Computed values

With r2SCAN, we obtain for Mg3ZnGa3 in C2/m a colour CIELAB (L*) of 85, a colour CIELAB (a*) of -3, a colour CIELAB (b*) of -7 and a colour CIELAB (C*) of 7.
Calculations on K2Cu2ThS4 in C2/m with r²SCAN + SOC (remark: The undoped crystal's own electrons and holes change the coefficient by 10 μV/K or more up to 10¹⁸ per cm³ at 900 K, and the second set's often at heavier doping and lower temperature too. Those values hang on the gap, and on giving electrons and holes the same relaxation time. r2SCAN usually makes a gap too narrow. HSE06 gives these bands a gap of 1.95 eV) yield a undoped Seebeck coefficient with scattering by density of states (600 K) of -587 μV/K and a undoped Seebeck coefficient with scattering by density of states (900 K) of -389 μV/K.
With TPSSh, we obtain for orthorhombic MnO8Sc2Te in #65 (magnetic moments reversed on every other (010) plane) a net magnetic moment of 0.00 μB/atom.
Calculations on monoclinic PbSe3 in #11 with GW (G0W0 from r²SCAN) yield a calculated least direct gap of 0.67 eV, a quasiparticle weight at valence top of 0.74 and a quasiparticle weight at conduction bottom of 0.73.
Calculations on Si on Al's site in GaAl4P5 in Imm2 (site 4d at 0 0.4 0) with DD-RSH-CAM yield a transition level above valence band (+1/0) of 2.40 eV and a transition level below conduction band (+1/0) of 0.05 eV.
Calculations on cubic NaNpO6Ra2 in #225 with r²SCAN shifted to the HSE06 gap yield a refractive index at long wavelengths of 1.99, an electronic permittivity of 3.97, a refractive index at 589 nm of 2.04, a Abbe number of 25, an onset of direct absorption at 1 per μm of 3.75 eV and a calculated onset above band gap of 0.65 eV.
Calculations on tetragonal Li2RaSe2 in #139 with r2SCAN yield a hole mass (in the ab plane) of 2.2 m_e and a hole mass (along c) of 0.39 m_e.
With WC, we obtain for the (010) surface of GaAlAsSb in Pmc21 (21.6 Å film) a surface ionization energy of 4.64 eV.